First-principles data

| compound | symmetry | theory | remark | net magnetic moment per formula unit [μB] |
|---|---|---|---|---|
| HoVO4 | I41/amd | r²SCAN | 4f moments left out | 0.00 |